Calculated properties

compound & symmetry & system & functional & result & measured \\
\hline
Li2KSb & Fm-3m, cubic & - & PET-OMat-S (machine-learned potential) & shear modulus (Hill average) 12.32 GPa; Young's modulus (Hill average) 31.69 GPa; elastic constant C11 53.52 GPa; elastic constant C12 10.33 GPa; elastic constant C44 8.30 GPa; Poisson's ratio (Hill average) 0.286 & - \\
Ga9Ag2Ca3 & Immm, orthorhombic & - & r2SCAN meta-GGA & interband ε2 (0.5 eV) 59; interband ε2 (0.75 eV) 49; interband ε2 (1 eV) 33; interband ε2 (1.25 eV) 28; interband ε2 (1.5 eV) 32; interband ε2 (2 eV) 34 & - \\
3R-indium(II) selenide & - & -2.4% [11-20] uniaxial strain & r²SCANh & theoretical smallest direct gap 1.417 eV & unstrained InSe (rhombohedral, R3m): smallest direct gap 1.35 eV \\
NbV4Sn & F-43m & - & r2SCAN meta-GGA & permittivity at 633 nm (ε1) -3.8; permittivity at 633 nm (ε2) 25 & - \\